{"formula": "2H-silver cobaltite", "sg": "P63/mmc, hexagonal", "xc": "r2SCAN+U+rVV10", "unit-cell volume [Å³]": 86.32, "number of atoms in the cell": 8}
{"formula": "Zn3HgSe2Te2", "sg": "Cm, monoclinic", "xc": "PET-OMAD-S (machine-learned potential)", "unit cell volume [Å³]": 848.9, "number of formula units Z": 4}
{"formula": "CuWAl6", "sg": "P4/mmm, tetragonal", "xc": "SevenNet-l3i5 (machine-learned potential)", "cell volume V (8 atoms) [Å³]": 117.9, "volume per atom [Å³]": 14.74}
{"formula": "IrPtSi2", "sg": "P21/m, monoclinic", "xc": "PET-MAD-S 1.6 (machine-learned potential)", "cell volume V [Å³]": 117.9, "number of formula units Z": 2}
{"formula": "A15 Mo3Si", "sg": "Pm-3n", "xc": "r2SCAN0", "cell volume V (Z = 2) [Å³]": 113.7, "volume per atom [Å³]": 14.21}
{"formula": "AGS", "sg": "R3m, rhombohedral", "xc": "PW91", "unit cell volume (hexagonal axes) [Å³]": 235.3, "number of formula units Z": 3}
{"formula": "Pb8S3Se5", "sg": "P2/m, monoclinic", "xc": "DFT (PBEsol)", "volume of the unit cell [Å³]": 438.5, "number of formula units Z": 1}
{"formula": "IrNi6CuAg4", "sg": "Imm2", "xc": "PET-OMat-S (machine-learned potential)", "conventional cell volume (24 atoms) [Å³]": 322.3}
{"formula": "TaNi3", "sg": "Pmmn, orthorhombic", "xc": "SevenNet-l3i5 (machine-learned potential)", "unit cell volume (8 atoms) [Å³]": 98.46}
{"formula": "barium hafnium sulfide", "sg": "Pnma, orthorhombic", "xc": "DFT (PBE)", "unit cell volume (Z = 4) [Å³]": 497.0}
{"formula": "GaAl2B2N5", "sg": "Cm, monoclinic", "xc": "DFT (PBEsol)", "volume of the conventional unit cell (Z = 2) [Å³]": 172.7}
{"formula": "rutile chromium(IV) oxide", "xc": "BEEF-vdW", "volume of the unit cell [Å³]": 58.56, "number of atoms in the cell": 6}
{"formula": "In3AlAs4", "sg": "R3m, rhombohedral", "xc": "DFT (PBEsol)", "volume of the unit cell (hexagonal axes) [Å³]": 644.2, "number of formula units Z": 3, "volume per atom [Å³]": 26.84}
{"formula": "RbTlBiF6", "sg": "P21/c, monoclinic", "xc": "DFT (r2SCAN)", "unit-cell volume [Å³]": 639.0, "number of formula units Z": 4}
{"formula": "CdZn5S6", "sg": "P3m1, trigonal", "xc": "DFT (PBE)", "volume of the unit cell (12 atoms) [Å³]": 254.4}
{"formula": "CoCu7", "sg": "Fmmm, orthorhombic", "xc": "DFT (r2SCAN)", "cell volume V (Z = 4) [Å³]": 367.7}
{"formula": "CsCl-type indium(II) selenide", "sg": "Pm-3m, cubic", "xc": "PET-MAD-S 1.6 (machine-learned potential)", "unit cell volume [Å³]": 46.68, "number of formula units Z": 1, "volume per atom [Å³]": 23.34}
{"formula": "In2GaNAs2", "sg": "P3m1, trigonal", "xc": "DFT (PBEsol)", "conventional cell volume [Å³]": 130.4, "number of formula units Z": 1, "volume per atom [Å³]": 21.73}
{"formula": "rock-salt ZrC", "sg": "Fm-3m", "xc": "SCAN", "cell volume V (Z = 4) [Å³]": 104.3}
{"formula": "BeGeAs2", "sg": "I-42d", "xc": "DFT (PBEsol)", "conventional cell volume [Å³]": 314.2, "number of atoms in the cell": 16}
{"formula": "rhombohedral gallium(III) fluoride", "xc": "B3LYP", "unit cell volume (hexagonal axes) [Å³]": 301.7, "number of atoms in the cell": 24}
{"formula": "ZrWMo2Si8", "sg": "P4/mmm", "xc": "DFT (PBEsol)", "volume of the unit cell [Å³]": 167.5, "number of atoms in the cell": 12}
{"formula": "H4NiO2BrCl", "sg": "Cm", "xc": "DFT (PBE)", "volume of the unit cell [Å³]": 247.3, "number of formula units Z": 2}
{"formula": "CoAgAl", "sg": "P3m1, trigonal", "xc": "DFT (r2SCAN)", "cell volume [Å³]": 87.06, "number of atoms in the cell": 6, "volume per atom [Å³]": 14.51}